Simulation summary

## (10-10) Ca3FeN3 surface (P63/m, no. 176)
r2SCAN results
E_surf: 0.94 J/m^2